| formula | space group | functional | unit cell volume [Å³] | number of formula units Z |
|---|---|---|---|---|
| Bi2Ga4O9 | #55 | r²SCAN+rVV10 | 385.5 | 2 |